DFT results

Within DFT-r2SCAN, the neutral point defect V_O in In2Ti2O7 (C2/m, #12) (8j site at (0.23, 0.17, 0.21), O-rich conditions) is found to have a formation enthalpy of 4.7 eV.
Within optPBE-vdW, a neutral Ba vacancy in Ba2IrCuO6 (I4/m) (30-atom cell, from the pure elements) (remark: not the ground state; doubtful: it includes the strain energy of another functional's geometry) is found to have a formation enthalpy of 7.0 eV.
A neutral Zn-on-Cd antisite in CdZn2SSe2 (I-4m2) (30-atom cell, from the pure elements) was studied in DFT-HSE06 (remark: doubtful: it includes the strain energy of another functional's geometry), where its formation enthalpy equals -0.3 eV.
The neutral point defect Au_i in Hf4AuZn3 (Pmm2, #25) (32-atom host supercell, chemical potentials taken from the elemental phases) was studied in DFT-PBEsol (remark: doubtful: a label or description may not fit the structure that was computed), where its formation enthalpy equals 0.7 eV.
The neutral point defect Nb_Sn in Nb5SnGe2 (Fmmm, #69) (32-atom host supercell, chemical potentials taken from the elemental phases) was studied in DFT-HSE06 (remark: doubtful: it includes the strain energy of another functional's geometry), where its formation enthalpy equals 2.2 eV.
The neutral point defect V_Cr (site 1 of 2) in ordered CrW0.5Mo0.5C2 (Pmm2, #25) (32-atom host supercell, chemical potentials taken from the elemental phases) was studied in DFT-HSE06 (remark: doubtful: it includes the strain energy of another functional's geometry), where its formation enthalpy equals 5.2 eV.
A neutral Rh vacancy in YbRhIn5 (P4/mmm) (28-atom cell, from the pure elements) was studied in DFT-HSE06 (remark: doubtful: it includes the strain energy of another functional's geometry), where its formation enthalpy equals 2.2 eV.
Within DFT-HSE06, the neutral point defect V_Ag in IrAg2Zn5 (C2/m, #12) (32-atom host supercell, chemical potentials taken from the elemental phases) (remark: doubtful: it includes the strain energy of another functional's geometry) is found to have a formation enthalpy of 0.5 eV.
The neutral point defect V_Zr in ZrTaC2 (C2/m, #12) (32-atom host supercell, chemical potentials taken from the elemental phases) was studied in PET-OMat-S (machine-learned potential), where its formation enthalpy equals 6.0 eV.
Within DFT (LDA), the neutral point defect V_Ru in NbRu2Fe (Fm-3m, #225) (32-atom host supercell, chemical potentials taken from the elemental phases) (remark: doubtful: it includes the strain energy of another functional's geometry) is found to have a formation enthalpy of 2.2 eV.
Within DFT-r2SCAN, the neutral point defect V_Hf in ordered Hf0.5Ti0.5N (P4/mmm, #123) (μ_Hf at the Hf-rich limit) is found to have a formation enthalpy of 2.6 eV.
The neutral point defect V_Al (next to 6 Al, 3 Co, 3 Ir and 2 Pt) in Ir2Co2PtAl5 (C2/m, #12) (30-atom host supercell, chemical potentials taken from the elemental phases) was studied in rMS-RPBEl (remark: doubtful: it includes the strain energy of another functional's geometry), where its formation enthalpy equals 2.8 eV.